Q: What does HSE give for Y₂OSe₂ in Ibam?
A: The theoretical bandgap energy is 1.27 eV.

Q: What does r²SCAN give for a BeO(0001) slab in P6₃/m (BeO-terminated, with BeO beneath, from the bulk band edges)?
A: The valence band maximum below the vacuum level is 7.72 eV.

Q: What does r2SCAN+rVV10 give for Ba₂Mg₄Mn₂Rh₃Pd₄ in Cm?
A: The exfoliation energy is 36.1 meV/Å² and the exfoliation energy without dispersion correction is 26.7 meV/Å².

Task: estimate the GGA-PBEsol result for Ag₃AuS₂ in Ibam (remark: doubtful: it relaxed to a cell whose proportions differ from the given one's by over 8%; without LO-TO splitting).
Answer: highest Γ-point phonon frequency 287 cm⁻¹

Task: estimate the r²SCAN result for Y₂Ru₂Zn in Immm.
Answer: energy width ΔE of the hyperbolic window 0.00 eV and mean interband ε″ (800–2500 nm) 30

Q: What does HSE give for KAlTe2 in I4/mcm?
A: The S-wave velocity of the polycrystalline material is 1.718 km s⁻¹ and the θ_D^el is 177.1 K.

Task: estimate the r²SCAN result for HfCrSi in Pnma.
Answer: mean atomic spin moment of chromium including its induced spin density 2.31 Bohr magnetons

Q: What does r²SCAN give for a random alloy of GaP0.364As0.636 in F-43m?
A: The E_mix is 5.7 meV/atom, the regular-solution interaction parameter is 0.049 eV per shared site, the density is 4.90 g/cm3 and the unit-cell volume increase over the Vegard value is -0.1 %.